Simulation summary

Crystal  Space group  Theory  Result
W4S5Se3  Pm  PET-OMat-S+D3(BJ) (machine-learned potential)  unit cell volume 222.4 Å³; number of formula units Z 1
Pt₇AlGe₂ (platinum aluminum germanide)  I4/mmm  DFT (r2SCAN)  unit cell volume (20 atoms) 316.9 Å³; volume per atom 15.85 Å³